DFT results

crystal & space group & method & result \\
\hline
CoNi$_{5}$Pt$_{2}$ intermetallic & C2/m & r²SCAN & unit cell volume (32 atoms) 381.8 Å³ \\
Pt5AgP & P4/mmm & OFR2 & unit cell volume (Z = 1) 107.4 Å³ \\
PbSi5C6 & P3m1 & r²SCAN & unit cell volume (Z = 1) 138.1 Å³ \\
francium cesium chloride FrCs$_{3}$Cl$_{4}$ & Cmmm & PBEsol & unit cell volume (Z = 2) 666.5 Å³ \\
KGeCl3 & P21/m & r²SCAN & unit cell volume 291.4 Å³; number of atoms in the cell 10; volume per atom 29.14 Å³ \\
HfPt$_{2}$Ni intermetallic & I4/mmm & r²SCAN & unit cell volume 121.1 Å³; number of formula units Z 2 \\
Dy$_{3}$Mg$_{13}$ intermetallic & Im-3m & PBE & unit cell volume (32 atoms) 795.8 Å³; volume per atom 24.87 Å³ \\
BaPb$_{3}$ intermetallic & Pm-3m & r²SCAN & unit cell volume (4 atoms) 133.1 Å³ \\
yttrium scandium nitride YScN$_{2}$ & I4$_{1}$/amd & r²SCAN & unit cell volume (16 atoms) 209.8 Å³ \\
B20 nickel monosilicide & - & r²SCAN & unit cell volume (8 atoms) 89.01 Å³; volume per atom 11.13 Å³ \\
Pt5Ni & Amm2 & PET-OMat-S (machine-learned potential) & unit cell volume (Z = 2) 180.2 Å³ \\
TiCaOF$_{4}$ & Cc & r²SCAN & unit cell volume (Z = 4) 395.9 Å³; volume per atom 14.14 Å³ \\
Sn2GePb5 & R3m & rev-vdW-DF2 & unit cell volume (hexagonal axes, Z = 3) 956.9 Å³ \\
ZrPdGe & P21/m & r²SCAN & unit cell volume 308.5 Å³; number of atoms in the cell 18 \\
lanthanum calcium oxyborate & Cm & r²SCAN & unit cell volume (36 atoms) 465.1 Å³; volume per atom 12.92 Å³ \\
aluminum tantalate & C2/m & r²SCAN & unit cell volume (Z = 4) 282.0 Å³ \\